First-principles data

| formula | symmetry | theory | result |
|---|---|---|---|
| LiLu2O4H | R3m, No. 160 | PBE0 | calculated smallest direct band-gap energy E_g,dir 5.84 eV; theoretical density 7.70 g/cm^3 |
| AuBaCsC4 | I4mm, No. 107 | HSE | calculated smallest direct band-gap energy E_g,dir 3.17 eV; theoretical density 4.51 g/cm^3; energy relative to competing phases 436 meV atom⁻¹ |